crystal, space group, functional, formation enthalpy [eV/atom], experiment
HgZnF4, I41/a, r2SCAN+rVV10, -2.11, -
PBr₄Cl₅, "P1, #1", r2SCAN+D4, -0.46, -
Y₂Ag, "I4/mcm, #140", r2SCAN+rVV10, -0.16, -
ThTeIF, "P2₁/m, #11", r2SCAN+D4, -2.37, -
Mg2Ru5Sn3, I4/m, DFT (r2SCAN), -0.14, -
ReSeI, "I4̄m2, #119", optB86b-vdW, 0.11, -
Zr₂Fe, "I4/mcm, #140", DFT (PBEsol), -0.18, -
chalcopyrite CuGaTe2, I-42d, r2SCAN+rVV10, -0.32, "formation enthalpy -168.2 kJ/mol, or -0.4358 eV/atom"
InGaS₃, "Cmc2₁, #36", r2SCAN+rVV10, -0.80, -
LaCuGe, "P6₃/mmc, #194", DFT (r2SCAN), -0.74, -
Sc₂AgAl₃, "P6̄m2, #187", DFT (r2SCAN), -0.43, -
La₂FeReO₈, "I4̄, #82", r2SCAN+U, -2.63, -
HfZrB2, P4/mmm, DFT (PBEsol), -0.42, -
Hf₂Si₃CGe₄, "R3m, #160", PET-MAD-S 1.6 (machine-learned potential), 0.30, -
Cs₄Na₂Se₃, "C2/m, #12", DFT (PBE), -1.06, -
Fr₂BeVF₆, "Pmc2₁, #26", r2SCAN+U, -3.15, -
TaRu2Al, P4/mmm, DFT (PBE), -0.66, -
Mg₃SbN, "P6₃/mmc, #194", DFT (r2SCAN), -0.71, -
hafnium trifluoride, "Pm3̄m, #221", r2SCAN+rVV10, -3.43, -
Cs₄Pb₃P₄S₁₅, "P1, #1", DFT (r2SCAN), -0.80, -
Li₇N₂F, "P3̄m1, #164", DFT (r2SCAN), -0.95, -
half-Heusler HfNiSn, F-43m, DFT (PBE), -0.62, -
hollandite-type AgMn₄O₈, -, r2SCAN+U, -1.71, -
TiWSi, "P3m1, #156", DFT (PBEsol), 0.01, -